[r²SCAN] NaLiGe₄O₉ in No. 29: r2SCAN gap without the coupling = 3.62 eV
[r²SCAN] Ti2Pt2GaBi in I-42d: r2SCAN gap without the coupling = 0.90 eV